{"formula": "WN", "sg": "P6₃/mmc, #194", "xc": "GGA-PBE", "unit cell volume [Å³]": 82.17, "number of formula units Z": 4}
{"formula": "Al₃As₂Sb", "sg": "I4̄m2, #119", "xc": "r²SCAN", "unit cell volume (Z = 2) [Å³]": 299.6, "volume per atom [Å³]": 24.97}